{"formula": "Y2NiSi", "sg": "Amm2", "xc": "r2SCAN meta-GGA", "plasma frequency [eV]": 2.35, "rms Fermi velocity [×10⁵ m/s]": 2.49, "resistivity times mean free path [×10⁻¹⁶ Ω m²]": 24.8, "lowest plasma frequency [eV]": 1.30, "highest plasma frequency [eV]": 2.78, "resistivity times mean free path along best axis [×10⁻¹⁶ Ω m²]": 19.1}
{"formula": "Fe2Co", "sg": "C2/m", "xc": "r2SCAN meta-GGA", "plasma frequency [eV]": 6.23, "rms Fermi velocity [×10⁵ m/s]": 7.09, "resistivity times mean free path [×10⁻¹⁶ Ω m²]": 11.1, "lowest plasma frequency [eV]": 6.10, "highest plasma frequency [eV]": 6.37, "resistivity times mean free path along best axis [×10⁻¹⁶ Ω m²]": 10.7}
{"formula": "TlPdTeO6", "sg": "P-31c", "xc": "r2SCAN meta-GGA", "plasma frequency [eV]": 2.02, "rms Fermi velocity [×10⁵ m/s]": 2.27, "resistivity times mean free path [×10⁻¹⁶ Ω m²]": 30.2, "lowest plasma frequency [eV]": 1.88, "highest plasma frequency [eV]": 2.09, "resistivity times mean free path along best axis [×10⁻¹⁶ Ω m²]": 28.1}
{"formula": "Ag2SnV3S6", "sg": "P-62m", "xc": "r2SCAN meta-GGA", "plasma frequency [eV]": 2.00, "rms Fermi velocity [×10⁵ m/s]": 2.18, "resistivity times mean free path [×10⁻¹⁶ Ω m²]": 28.7, "lowest plasma frequency [eV]": 1.99, "highest plasma frequency [eV]": 2.01, "resistivity times mean free path along best axis [×10⁻¹⁶ Ω m²]": 26.7}
{"formula": "Ti2Ni2Sn", "sg": "P4_2/mnm", "xc": "r2SCAN meta-GGA", "plasma frequency [eV]": 1.90, "rms Fermi velocity [×10⁵ m/s]": 2.09, "resistivity times mean free path [×10⁻¹⁶ Ω m²]": 32.5, "lowest plasma frequency [eV]": 1.79, "highest plasma frequency [eV]": 2.09, "resistivity times mean free path along best axis [×10⁻¹⁶ Ω m²]": 28.8}
{"formula": "Zr2Rh3Pt3", "sg": "Pmmm", "xc": "r2SCAN meta-GGA", "plasma frequency [eV]": 4.92, "rms Fermi velocity [×10⁵ m/s]": 4.43, "resistivity times mean free path [×10⁻¹⁶ Ω m²]": 10.0, "lowest plasma frequency [eV]": 4.47, "highest plasma frequency [eV]": 5.21, "resistivity times mean free path along best axis [×10⁻¹⁶ Ω m²]": 8.80}
{"formula": "In7SnBi5", "sg": "Cm", "xc": "r²SCAN+rVV10", "plasma frequency [eV]": 3.94, "rms Fermi velocity [×10⁵ m/s]": 6.37, "resistivity times mean free path [×10⁻¹⁶ Ω m²]": 22.0, "lowest plasma frequency [eV]": 3.26, "highest plasma frequency [eV]": 4.62, "resistivity times mean free path along best axis [×10⁻¹⁶ Ω m²]": 17.1}
{"formula": "Ba3Ta2O7", "sg": "I4/mmm", "xc": "r2SCAN meta-GGA", "plasma frequency [eV]": 3.39, "rms Fermi velocity [×10⁵ m/s]": 5.45, "resistivity times mean free path [×10⁻¹⁶ Ω m²]": 24.1, "lowest plasma frequency [eV]": 1.30, "highest plasma frequency [eV]": 4.05, "resistivity times mean free path along best axis [×10⁻¹⁶ Ω m²]": 17.0}
{"formula": "YbRh3B2", "sg": "P6/mmm", "xc": "r2SCAN meta-GGA", "plasma frequency [eV]": 2.72, "rms Fermi velocity [×10⁵ m/s]": 2.24, "resistivity times mean free path [×10⁻¹⁶ Ω m²]": 24.6, "lowest plasma frequency [eV]": 2.41, "highest plasma frequency [eV]": 3.27, "resistivity times mean free path along best axis [×10⁻¹⁶ Ω m²]": 17.2}
{"formula": "Sc6MnIn2", "sg": "P-62m", "xc": "r2SCAN meta-GGA", "plasma frequency [eV]": 2.74, "rms Fermi velocity [×10⁵ m/s]": 3.04, "resistivity times mean free path [×10⁻¹⁶ Ω m²]": 23.6, "lowest plasma frequency [eV]": 1.11, "highest plasma frequency [eV]": 4.48, "resistivity times mean free path along best axis [×10⁻¹⁶ Ω m²]": 9.91}
{"formula": "TiVMo6", "sg": "P4/mmm", "xc": "r2SCAN meta-GGA", "plasma frequency [eV]": 6.92, "rms Fermi velocity [×10⁵ m/s]": 7.24, "resistivity times mean free path [×10⁻¹⁶ Ω m²]": 7.96, "lowest plasma frequency [eV]": 6.75, "highest plasma frequency [eV]": 7.23, "resistivity times mean free path along best axis [×10⁻¹⁶ Ω m²]": 7.46}
{"formula": "La3Ge2Cl", "sg": "Immm", "xc": "r2SCAN meta-GGA", "plasma frequency [eV]": 1.15, "rms Fermi velocity [×10⁵ m/s]": 2.88, "resistivity times mean free path [×10⁻¹⁶ Ω m²]": 119, "lowest plasma frequency [eV]": 0.95, "highest plasma frequency [eV]": 1.34, "resistivity times mean free path along best axis [×10⁻¹⁶ Ω m²]": 85.0}